DFT results

According to r²SCAN and r²SCAN+rVV10, AlPSe$_{4}$ (space group P$\bar{4}$2c) has a largest Pockels coefficient of 5.72 pm/V, a largest n3r of 72.1 pm/V and a largest n3r over the permittivity along the field of 10.4 pm/V.
At the r2SCAN meta-GGA level, Zn$_{11}$Y (space group I4$_{1}$/amd) shows a volume of 15.2 Å³/atom.